Calculated properties

Crystal, Symmetry, System, Theory, Remark, Result
ZrN contact to AlP (001), -, -, r2SCAN with HSE06 band edges, this method failed a lab check: a barrier's change between two contacts on one III–V crystal; this method failed a lab check: a barrier's change between two nitrides or other such compounds on Si or Ge, electron Schottky barrier 0.75 eV; hole Schottky barrier 1.50 eV
monoclinic BaPdP2O8, C2/m, "H interstitial defect (H_i), chemical potential limit: equilibrium with host decomposition phases", r2SCAN with HSE06 band edges, further charges may be stable, "formation energy (charge +1, Fermi level at VBM) -0.96 eV; formation energy (charge 0, Fermi level at VBM) 0.55 eV"
Ca2Pd2ZnAl, Ibam, -, r2SCAN meta-GGA, -, ⟨V_Bader⟩(Ca) 15.4 Å3; ⟨V_Bader⟩(Pd) 35.1 Å3; ⟨V_Bader⟩(Zn) 16.2 Å3; ⟨V_Bader⟩(Al) 9.6 Å3
rhombohedral LaNaTe2, R-3m, -, r2SCAN+rVV10, -, volume per atom 34.2 Å³/atom
orthorhombic PtK2Te2, Immm, -, r2SCAN+rVV10, -, "bulk/shear modulus ratio 2.24; longitudinal sound velocity 2.86 km/s; transverse speed of sound 1.52 km/s; average acoustic velocity 1.69 km/s; ΘD 159 K; κL,min 0.33 W m-1 K-1"
Mg6Sn2Ge, P-3m1, -, r2SCAN meta-GGA, without LO-TO splitting, highest-frequency Γ mode without LO–TO splitting 274 cm⁻¹
rhombohedral BiIn2AgI6, R3, -, HISS, -, lowest optical phonon frequency at Γ (imaginary shown as negative) 23.36 cm⁻¹
zinc-blende ZnS, F-43m, Al on Zn's site next to a vacancy of S, HSE06 hybrid DFT, -, metastable transition level ε(0/-) measured from the VBM 2.45 eV; metastable transition level ε(0/-) measured down from the CBM 0.93 eV
trigonal RhCdF6, P-31c, -, MACE-MPA-0 (machine-learned potential), -, arithmetic mean of the Voigt and Reuss shear moduli 15.41 GPa; E_VRH 39.28 GPa; elastic stiffness c11 40.50 GPa; elastic stiffness c12 17.19 GPa; elastic stiffness c13 23.13 GPa; elastic stiffness c33 62.50 GPa
Ca2MgIr2, Immm, -, r2SCAN meta-GGA, -, shortest Ir–Ir distance 2.52 Å; first-neighbor distance r(Mg–Ir) 2.66 Å; first-neighbor distance r(Ca–Ir) 3.06 Å
V2Pt3Zn, P4/mmm, -, r2SCAN meta-GGA, -, ΔEf -0.62 eV/atom
monoclinic VScMgO4, C2/m, -, r2SCAN+U, -, Neel temperature 29 K; mean-field estimate of the ordering temperature 59 K; Curie–Weiss temperature 39 K; bandwidth of spin-wave excitations 28 meV; max. magnon speed 2.8 km/s; minimum spin-wave velocity 1.0 km/s
CuCdAlTe3, Cm, In on Cd's site, r2SCAN+rVV10 with HSE06 band edges, -, number of unpaired electrons in the +1 charge state 0.00; number of unpaired electrons in the 0 charge state 1; number of unpaired electrons in the -1 charge state 0.00
BaPdInAl, R3m, -, HSE06 hybrid DFT, -, calculated energy band gap 0.00 eV
orthorhombic ZnNi2La2, Immm, -, r2SCAN meta-GGA, -, modulus of rigidity 19.3 GPa; modulus of elasticity in tension 53.4 GPa; Poisson ratio (ν) 0.38; density ρ 7.52 g cm⁻³; hydrostatic bulk modulus 74.3 GPa; universal anisotropic index 0.75
orthorhombic B4P3Sb, Amm2, -, MN15, -, calculated energy band gap 2.58 eV
monoclinic Pd4Ti3P4, Pm, -, r2SCAN meta-GGA, -, modulus of rigidity 65.4 GPa; modulus of elasticity in tension 172 GPa; Poisson ratio (ν) 0.32; density ρ 6.84 g cm⁻³; hydrostatic bulk modulus 154 GPa; universal anisotropic index 0.32
orthorhombic ThTeS, Pnma, -, r2SCAN+rVV10, -, thorium 6d occupation number per atom 2.3; thorium 5f occupation number per atom 0.6; normalized first moment of the occupied Th 5f projected density of states about the VBM -2.34 eV; tellurium 5s occupation number per atom 1.7; normalized first moment of the occupied Te 5s projected density of states about the VBM -11.06 eV; tellurium 5p occupation number per atom 4.4
rhombohedral ordered Mg0.8Hg0.2S, R3m, "N substitutional on S (N_S), 3a site at x = 0, y = 0, z = 0.15, growth conditions giving the lowest defect formation energy", r2SCAN with HSE06 band edges, further charges may be stable, "formation energy (charge +1, Fermi level at VBM) 4.33 eV; formation energy (charge 0, Fermi level at VBM) 4.21 eV; formation energy (charge -1, Fermi level at VBM) 4.59 eV"
orthorhombic GaFe5Ti6, Immm, -, r2SCAN meta-GGA, -, gallium 4p occupation number per atom 2.8; occupied Ga 4p band center relative to the Fermi level -2.79 eV
WC-type NbN, -, -, HSE06 with spin–orbit coupling, -, thermoelectric power of the undoped crystal parallel to the a axis at 300 K 4 uV/K; thermoelectric power of the undoped crystal parallel to the a axis at 600 K 25 uV/K; thermoelectric power of the undoped crystal parallel to the a axis at 900 K 49 uV/K; intrinsic Scc(300 K) 12 uV/K; intrinsic Scc(600 K) 27 uV/K; intrinsic Scc(900 K) 44 uV/K
tetragonal ordered AlAs0.5P0.5, P-4m2, -, r2SCAN+rVV10, -, volume per atom 21.5 Å³/atom
monoclinic Al2CaSiO6, Cc, Li substitutional on Ca (Li_Ca), DD-RSH-CAM, further charges may be stable, transition level ε(0/-) measured from the VBM 2.92 eV; transition level ε(0/-) measured down from the CBM 5.79 eV
orthorhombic Mo2O5, Pmmn, -, r2SCAN+U+rVV10, -, electron DOS effective mass 2.4 m_0; Nc at 300 K 9.6e+19 cm^-3; energy separation to the next conduction band of the same spin 0.01 eV; hole effective mass 3.0 m_0; density-of-states mass md* for holes 3.7 m_0; hole effective density of states (Nv) at 300 K 1.8e+20 cm^-3